{"formula": "SnTiBa₂O₆", "sg": "Fm3̄m", "case": "electron trapped by its own lattice distortion", "xc": "r2SCAN meta-GGA", "self-trapping energy [eV]": 0.59, "Ec − Et [eV]": 1.42, "lattice distortion energy [eV]": 0.83}